When CsTl2VSe4 (cesium thallium vanadium selenide) (space group I-42m, No. 121) is calculated with r2SCAN+rVV10, the electron effective mass m* is 2.10 m_e.